Hf-Pt compound Hf₂Pt (I4/mmm) by r²SCAN -> Hf-site field-gradient asymmetry parameter 0.00